DFT results

When Sr2PdCu6Si (R-3m, #166) is calculated with r²SCAN, the spectral width of the hyperbolic regime is 0.00 eV and the interband ε_2 averaged over 800–2500 nm is 31.
We ran HSE on calcium on the molybdenum site in scheelite-type calcium molybdate and found that its (-2/-4) thermodynamic transition level above the valence band edge is 3.20 eV and its (-2/-4) thermodynamic transition level below the conduction band edge is 1.86 eV.